Task: estimate the r2SCAN result for MoNb<sub>2</sub>O<sub>8</sub> in #35 ((001)-plane biaxial strain: +2%).
Answer: reciprocal of the direction-averaged inverse hole effective mass 2.428 m0 and mean in-plane stress σ<sub>∥</sub> (positive = tensile) 9.253 GPa

Q: What does r2SCAN give for LaLuO3 in P3m1?
A: The reciprocal of the direction-averaged inverse hole effective mass is 1.234 m0, the Voigt–Reuss–Hill shear modulus is 34.37 GPa, the E<sub>VRH</sub> is 95.11 GPa, the C11 is 231.6 GPa and the C12 is 158.3 GPa.

Task: estimate the r2SCAN result for PdSrTe in #109 (remark: doubtful: the gap is so narrow that the bands may be inverted).
Answer: reciprocal of the direction-averaged inverse hole effective mass 0.406 m0

Task: estimate the rVV10+SOC result for C32H22CuN8O4S4 in P1 (at 2 GPa) (remark: doubtful: the gap is so narrow that the bands may be inverted).
Answer: reciprocal of the direction-averaged inverse hole effective mass 2.091 m0

Q: What does r2SCAN+D3(BJ) give for C<sub>14</sub>H<sub>12</sub>N<sub>2</sub>O<sub>4</sub> in #2 (P = 6 GPa) (remark: doubtful: two programs disagree under rVV10)?
A: The reciprocal of the direction-averaged inverse hole effective mass is 4.519 m0.

Task: estimate the PBEsol result for tetragonal P<sub>2</sub>Zn<sub>3</sub> (remark: doubtful: the gap is so narrow that the bands may be inverted).
Answer: reciprocal of the direction-averaged inverse hole effective mass 0.202 m0

Q: What does vdW-DF3-opt1 give for Na<sub>3</sub>S<sub>3</sub>SeV in #160 (remark: doubtful)?
A: The reciprocal of the direction-averaged inverse hole effective mass is 4.558 m0.

Task: estimate the r2SCAN+D3(BJ) result for BrCl<sub>3</sub>H<sub>8</sub>La<sub>4</sub> in #6.
Answer: reciprocal of the direction-averaged inverse hole effective mass 0.521 m0 and alloy formation enthalpy from the R-3m parent compounds LaH<sub>2</sub>Br and LaH<sub>2</sub>Cl 0.561 meV atom⁻¹

Q: What does PBEsol give for Ag<sub>2</sub>Au<sub>2</sub>O<sub>4</sub>PbSn in #5 (remark: doubtful)?
A: The reciprocal of the direction-averaged inverse hole effective mass is 0.440 m0.

Task: estimate the PBEsol result for O<sub>4</sub>SiTi in #119 (remark: doubtful).
Answer: reciprocal of the direction-averaged inverse hole effective mass 4.005 m0

Q: What does PBEsol give for Mg<sub>2</sub>SeTe in #123 (remark: doubtful)?
A: The reciprocal of the direction-averaged inverse hole effective mass is 0.314 m0.

Q: What does TASK give for LiBiOSe in P4/nmm (remark: doubtful)?
A: The reciprocal of the direction-averaged inverse hole effective mass is 0.818 m0.

Q: What does PBEsol give for Ag<sub>2</sub>GeMgS<sub>4</sub> in #111 (remark: doubtful)?
A: The reciprocal of the direction-averaged inverse hole effective mass is 1.478 m0.

Task: estimate the optB88-vdW result for Al<sub>2</sub>AsInPSb in #5 (remark: doubtful).
Answer: reciprocal of the direction-averaged inverse hole effective mass 0.161 m0

Q: What does r2SCAN+D3(BJ) give for C<sub>10</sub>H<sub>6</sub>Ga<sub>2</sub>F<sub>4</sub>N<sub>4</sub> in #12 (under uniaxial strain of +3% in the [001] direction) (remark: doubtful)?
A: The reciprocal of the direction-averaged inverse hole effective mass is 3.111 m0.

Q: What does r2SCAN+D3(BJ) give for C<sub>14</sub>H<sub>16</sub>Cl<sub>2</sub>N<sub>2</sub>O<sub>6</sub> in #2 (P = 2 GPa) (remark: doubtful)?
A: The reciprocal of the direction-averaged inverse hole effective mass is 4.075 m0.

Task: estimate the HSE06+D3(BJ) result for C<sub>9</sub>H<sub>7</sub>N<sub>3</sub> in #2 (remark: doubtful).
Answer: reciprocal of the direction-averaged inverse hole effective mass 4.684 m0